| Crystal | Space group | Functional | Result |
|---|---|---|---|
| A15 Mo3Ga | - | PBEsol | volume of the conventional unit cell 118.7 Å³; number of atoms in the cell 8 |
| CsBaP | F-43m, cubic | HSE06 | unit cell volume 500.2 Å³; number of formula units Z 4 |
| Yb2RuH6 | Fm-3m, cubic | r2SCAN+rVV10 | unit cell volume 355.7 Å³; number of atoms in the cell 36 |
| Zn3STe2 | P3m1 | r²SCAN | volume of the unit cell (Z = 2) 305.9 Å³ |
| WTi2Al3 | Amm2 | PET-OMat-S (machine-learned potential) | unit cell volume 190.3 Å³; number of formula units Z 2 |
| IrSbS | Pca21, orthorhombic | PET-OMAD-S (machine-learned potential) | volume of the unit cell (12 atoms) 219.0 Å³ |
| SrMnInP | P4/nmm, tetragonal | HSE06 | unit cell volume (8 atoms) 206.1 Å³ |
| Ru2PO5 | I41/amd, tetragonal | r²SCAN | unit cell volume (32 atoms) 365.8 Å³; volume per atom 11.43 Å³ |